First-principles data

B7Co12Sc2 (P-6, #174) by r2SCAN meta-GGA => net moment 0.00 μB per atom
Ba6Pt2Zn (P-31m) by r2SCAN meta-GGA => net moment 0.00 μB per atom
AgS2O6Cl2 (P-1) by r²SCAN+rVV10 => net moment 0.00 μB per atom
antiperovskite CMgNi3 by DFT-LDA => net moment 0.00 μB per atom